Within DFT-r2SCAN, A15 Nb3Al [Pm-3n] is found to have a magnetic moment of 0.00 μB per formula unit. Within DFT-r2SCAN, Ni5Si3 [No. 193] is found to have a magnetic moment of 0.00 μB per formula unit. HfI2 [No. 194] was studied in r2SCAN+D4, where its magnetic moment equals 0.00 μB per formula unit. Within DFT (LDA), Tl2ReBr6 [C2/m] (remark: not the ground state) is found to have a magnetic moment of 3.00 μB per formula unit. Nb2CP [No. 194] was studied in DFT-PBEsol, where its magnetic moment equals 0.00 μB per formula unit. HfReSe3Te [P3m1] was studied in DFT-HSE06 (remark: another spin order may be lower), where its magnetic moment equals 2.82 μB per formula unit. Within DFT-PBEsol, TiAl3N4 [P-43m] is found to have a magnetic moment of 0.32 μB per formula unit. BaCd2 [No. 227] was studied in r2SCAN+rVV10, where its magnetic moment equals 0.00 μB per formula unit.